First-principles data

Mg2Te (I-4m2, #119) / r2SCAN+rVV10 / magnetic moment 0.00 μB per formula unit
CoNiSn2 (P2/m, #10) / DFT (r2SCAN) / magnetic moment 0.00 μB per formula unit
Na3PuS6Ti2 (C2/m, #12) / DFT (r2SCAN) / magnetic moment 7.00 μB per formula unit
As2Gd3Te (P-3m1, #164) / DFT (r2SCAN) (remark: the magnetic order is undecided) / magnetic moment 0.00 μB per formula unit